First-principles data

- LaZnAs2 (P4/nmm, tetragonal): r2SCAN unscreened free-electron (Drude) plasma energy 3.76 eV, minimum Drude plasma frequency over polarization directions 1.95 eV, lowest plasmon energy 14.29 eV, fraction of incident sunlight absorbed by an opaque specimen 52 %, fraction of daylight transmitted by a 10-nm-thick film 44 %, width of the hyperbolic region 0.00 eV
- CsCoScSe3 (Cmcm, orthorhombic): r2SCAN+rVV10 calculated minimum vertical gap between the valence and conduction bands 0.81 eV
- CaAu2SnSe4 (I222, orthorhombic): r2SCAN and r2SCAN+rVV10 largest linear electro-optic coefficient 1.29 pm/V, maximum electro-optic figure of merit n³r 28.0 pm/V, largest electro-optic n³r normalised to the permittivity along the field 3.20 pm/V
- GaAl2BAs4 (P3m1, trigonal): r2SCAN softest optical mode frequency at q = 0 (negative if unstable) 58.06 cm^-1
- ZrV2N (P4/nmm): PBEsol (remark: without LO-TO splitting) ω_max(Γ) 548 cm^-1
- rock-salt chromium(III) nitride (Fm-3m, cubic): LDA (remark: not the ground state) calculated VBM–CBM gap 0.00 eV
- Cu5Cr2O10 (P-1, triclinic): r2SCAN distance between the nearest chromium and oxygen atoms 1.62 Å, distance between the nearest copper and oxygen atoms 1.89 Å
- Y3Ge5 deposited on Ge(111): r2SCAN interfacial energy per unit area (γ_int) 0.332 J/m^2